Calculated properties

When the (100) face of Sc5GeS4 [I4/m] (film 8.2 angstroms in thickness) is calculated with DFT-r2SCAN, the average nearest-neighbor distance is 2.518 Å, the slab thickness d between the centres of the outermost atoms is 7.613 Å and the separation of the closest pair of atoms is 2.431 Å.

When LiCaNb3O6 [P-6c2] is calculated with DFT-r2SCAN, the formation enthalpy is -2.77 eV per atom.

When La2PtCuZn4 [Amm2] is calculated with DFT-r2SCAN, the density of states at the Fermi level is 0.41 per eV per atom.

We ran r2SCAN+SOC on HfPtPdCu [I-4m2] and found that its formation enthalpy is -0.79 eV per atom.

We ran DFT-r2SCAN on Ca2PdAl3 [R-3m] and found that its ab-plane electron-phonon resistivity at 300 K is 14.83 μΩ cm, its phonon-limited electrical resistivity ρc at 300 K is 15.10 μΩ cm, its electron-phonon coupling constant λ is 0.329 and its electron MFP at 300 K is 10.19 nm.

We ran DFT-HSE06 on the (10-10) face of Cd6SSe5 [P31m] (film 19.2 angstroms in thickness) and found that its surface ionisation energy is 6.33 eV.

We ran DFT-PBEsol on TiCrIrZn [F-43m] and found that its lattice constant a is 6.041 Å, its density ρ is 10.77 g cm⁻³, its average nearest-neighbor distance is 2.616 Å, its shortest Zn–neighbor distance in the first coordination shell is 2.616 Å and its longest Zn–X distance (X = first-shell neighbor) is 2.616 Å.

When Be3Al2Si6O18 [P6/mcc] (at 300 K) is calculated with DFT-r2SCAN, the phonon frequency below which 50% of the heat is carried is 87 cm-1 and the phonon frequency below which 90% of the heat is carried is 235 cm-1.

We ran DFT-r2SCAN on cubic ZrW2O8 [P213] (remark: signs depend on the cell's orientation) and found that its lattice-mediated part of the Pockels coefficient r41 is -0.55 pm/V.

When CaSnN2 [Pna21] is calculated with r2SCAN shifted to the HSE06 gap, the computed energy difference ΔE (absorption onset minus band gap) is 0.05 eV, the direct absorption edge (α = 10 μm⁻¹) is 3.33 eV, the 589 nm absorption coefficient due to k-conserving transitions is 0.00 per μm and the ideal solar cell efficiency η (thickness L = 0.5 μm, direct absorption) is 11.4 %.

When Hf2CrAl3 [P63/mmc] is calculated with DFT-r2SCAN, the unscreened Drude plasma energy is 2.95 eV, the minimum principal-axis bare plasma energy ħω_p,min is 2.62 eV, the lowest volume plasmon energy Ep is 17.02 eV, the opaque-surface solar absorptance α_sol is 45 %, the VLT (10 nm film) is 22 % and the bandwidth of hyperbolic dispersion is 0.00 eV.

When Nb3S3SeTe2 [Cm] is calculated with HSE06+D3(BJ), the average DOS within approximately ±0.2 eV of the Fermi level is 0.648 states/eV per atom.

When I4/m Zr5Te4(100) on Pm-3m MgPd(110) is calculated with r2SCAN+rVV10, the ideal work of separation is 0.880 J m-2, the shortest distance across the interface is 2.58 Å and the contact potential difference Φ(Zr5Te4) − Φ(MgPd) is -0.684 eV.

We ran SCAN on CeTe3 [Cmcm] (remark: in its own antiferromagnetic order) and found that its total magnetic moment per atom is 0.00 Bohr magnetons per atom.

When AgVI3 [C2/m] is calculated with r2SCAN+U+rVV10, the density ρ is 5.33 g cm⁻³ and the formation energy ΔEcp relative to the most competing phases is 37 meV per atom.

We ran DFT-r2SCAN on La2VN3 [Immm] and found that its V quadrupolar coupling constant CQ (absolute value) is 14.9 MHz and its highest NQR transition frequency for V is 3.19 MHz.

When Cu2WO5 [C2/m] is calculated with r2SCAN+U, the density ρ is 6.03 g cm⁻³ and the formation energy ΔEcp relative to the most competing phases is 78 meV per atom.

When NaLiAl2Te4 [I-42m] is calculated with r2SCAN+rVV10, the minimum aluminum–tellurium bond distance d_min is 2.64 Å, the minimum lithium–tellurium bond distance d_min is 2.79 Å and the minimum sodium–tellurium bond distance d_min is 2.95 Å.

We ran DFT-HSE06 on Fr2MnVS4 [C2/c] and found that its computed band gap Eg is 1.95 eV.

We ran DFT-r2SCAN on V8Mn [I4/mmm] and found that its density of states at the Fermi level is 1.34 per eV per atom.

When Bi3O3(AsO4) [R3m] is calculated with DFT-HSE06, the computed band gap Eg is 3.40 eV.

We ran DD-RSH-CAM on pyrite-type SnO2 (uniaxial strain ∥ [111]: +1%) and found that its computed lowest direct band-gap energy E_dir is 3.753 eV. Experimentally, SnO2 (P42/mnm) has a band gap of 3.7 eV (n-type).

We ran DFT-HSE06 on the H_i-Zr_Ga associate in beta-Ga2O3 and found that its magnetic moment (q = +2) is 0 Bohr magnetons and its magnetic moment (q = 0) is 0 Bohr magnetons.

When cubic HfO2 (110)/tetragonal Ag4SiO4 (111) is calculated with r2SCAN+rVV10, the ideal work of separation is 1.48 J m-2, the shortest distance across the interface is 2.05 Å and the interface dipole potential is -1.00 eV.